First-principles data

formula	space group	theory	conventional cell volume (12 atoms) [Å³]	volume per atom [Å³]
FeNbP	#62	MACE-MPA-0 (machine-learned potential)	154.2	12.85